First-principles data

We ran r²SCAN on MgFeGa [P4/nmm] and found that its net moment is 0.74 μB/atom.

When LiNO3 [R-3c] (+1% uniaxial strain along [1-100]) is calculated with SevenNet-0+D3(BJ) (machine-learned potential), the volume is 9.7 Å³/atom.

We ran HSE06 + spin-orbit coupling on holes in Na2HgO2 [I4/mmm] and found that its Seebeck coefficient at 900 K (doping 1e+18 per cm³) is 868 μV/K, its Seebeck coefficient at 900 K (doping 1e+19 per cm³) is 669 μV/K, its Seebeck coefficient at 900 K (doping 1e+20 per cm³) is 471 μV/K and its Seebeck coefficient at 900 K (doping 1e+21 per cm³) is 274 μV/K.

When iron replacing ruthenium in BaLaNiRuO₆ [I-4] (1-in-4 replacement) is calculated with PBEsol (remark: doubtful: the moment doesn't fit the electron count, so bands are partly filled on this k-mesh), the density of states within about 0.4 eV of the Fermi level is 0.379 states/eV per atom, the spin polarisation near the Fermi level is 2.97 %, the net spin moment of the cell is 19.4 μB and the largest spin moment on one atom is 2.506 μB.

We ran r²SCAN on Ca₃Ga₂As₄ [C2/c] and found that its hole mass (at 18° from the normal to the ab plane) is 0.16 m_e, its hole mass (along b) is 0.49 m_e and its hole mass (at 18° from a) is 0.52 m_e.

We ran r2SCAN+U on Cr2Ti3Sn(PO4)6 [P1] and found that its volume is 12.6 Å³/atom.

We ran HSE06 on Y₂MnPt₄As₃ [P-4m2] (fixed Y₂MnNi₄As₃ cell) and found that its net moment is 0.40 μB/atom.

We ran HSE06 on CsKBr₂F₂ [I4mm] and found that its calculated least direct gap is 3.61 eV and its calculated band gap with spin-orbit coupling is 3.44 eV.

We ran r²SCAN on DyPdAl [Pnma] and found that its nearest neighbours (Pd–Al) is 2.58 Å and its nearest neighbours (Dy–Pd) is 2.82 Å.

We ran r²SCAN on Ti₃AlO (010) [Cmcm] (outermost layer half a layer of O, subsurface Ti) and found that its surface energy is 2.04 J/m2.

When HfZr3Mo2Si4 [Immm] is calculated with PBEsol+DMFT, the largest lasting moment of a d shell in the paramagnet is 0.050 μB, the largest instantaneous moment of a d shell is 1.740 μB and the mass enhancement of the quasiparticles is 1.064.

When Ta₈Ir (110) [I4/mmm] (6.8 Å thick film) is calculated with PBEsol, the work function is 4.86 eV.

When an indium monovacancy in AuInS [P2₁/c] is calculated with r2SCAN with HSE06 band edges, the unpaired electrons (charge +1) is 0.00, the unpaired electrons (charge 0) is 1 and the unpaired electrons (charge -1) is 0.00.

When CaHF (calcium hydride fluoride) [F-43m] is calculated with r2SCAN0, the median energy of the optical transitions is 11.65 eV.

We ran PBEsol on NbC8 [P6/mmm] and found that its logarithmic mean energy of the phonons that couple is 29.6 meV, its London penetration depth without defects is 59 nm, its coherence length without defects is 170 nm, its spread of the superconducting gap over the Fermi surface is 108 % and its product of λ and the phonons' mean square energy is 1451 meV².

When TiWN₂ [P4/mmm] is calculated with r²SCAN, the electrons per atom (filled shells, Ti 3d) is 2.6, the band centre from the Fermi level (filled shells, Ti 3d) is -3.99 eV, the electrons per atom (filled shells, W 5d) is 4.2, the band centre from the Fermi level (filled shells, W 5d) is -4.72 eV, the electrons per atom (filled shells, N 2p) is 4.2 and the band centre from the Fermi level (filled shells, N 2p) is -6.66 eV.

When ScAg3In [Cmcm] is calculated with r²SCAN, the elastic constant (C44) is 55.6 GPa, the elastic constant (C55) is 2.7 GPa and the elastic constant (C66) is 50.1 GPa.

When ScP₃O₉ (scandium metaphosphate) [Cc] is calculated with r²SCAN, the percent change of axes for 1 percent of volume (a) is 0.31, the percent change of axes for 1 percent of volume (b) is 0.24 and the percent change of axes for 1 percent of volume (c) is 0.30.

We ran r2SCAN+rVV10 shifted to the HSE06 gap on KCa₂YBr₈ [P2/m] and found that its onset of direct absorption at 1 per μm is 5.27 eV, its calculated onset above band gap is 0.09 eV, its onset of direct absorption at 10 per μm is 5.55 eV, its direct absorption at 589 nm is 0.00 per μm and its efficiency of an ideal solar cell 0.5 μm thick by direct absorption is 0.0 %.

We ran AM05 on L12 Mn₃Ir and found that its energy of formation is -0.17 eV/atom.

We ran HSE06 on niobium replacing titanium in TiSn₂O₄ [P4₂/mbc] and found that its transition level above valence band (+1/0) is 1.31 eV, its transition level below conduction band (+1/0) is 0.64 eV, its transition level above valence band (0/-1) is 1.80 eV and its transition level below conduction band (0/-1) is 0.16 eV.

When BaNd₂Ti₃O₁₀ [Cmcm] is calculated with r²SCAN (remark: 4f levels left out), the energy above hull is 9 meV/atom and the density is 5.78 g/cm³.

When Sc₇GaI₁₂ [R-3] is calculated with r2SCAN+rVV10, the mean Bader basin volume (Sc) is 12.7 Å³, the mean Bader basin volume (Ga) is 32.5 Å³ and the mean Bader basin volume (I) is 43.6 Å³.

When CrI₂Cl [C2/m] is calculated with r2SCAN+U+rVV10, the electron mass within layers is 2.9 m_e, the electron density of states mass is 2.3 m_e, the effective density of conduction states at 300 K is 8.8e+19 per cm³, the distance to the next conduction band of its spin is 0.03 eV, the distance to the conduction bottom of the other spin is 1.47 eV and the hole mass is 1.2 m_e.